First-principles data

compound	case	method	(1/ρ)(dρ/dT) of the phonon-limited resistivity at 300 K in r2SCAN with any SOC correction [% per K]
ZrSi2-type hafnium disilicide	spin-orbit: if heavy	Ziman's formula (on r²SCAN's electron-phonon coupling, with PBEsol's spin-orbit correction)	0.401